DFT results

Formula	Space group	System	Method	γ<sub>surf</sub> [J m-2]	expt.
pure-silica chabazite (SiO<sub>2</sub>)	-	(11-20) slab	r²SCAN+rVV10	0.97	SiO2 (quartz, P3121): surface energy = 0.76 J/m² (single crystal, (11-20) face, 298 K, double cantilever cleavage)
(01-1) YPSe<sub>4</sub> surface	No. 2	-	r²SCAN+rVV10	0.19	-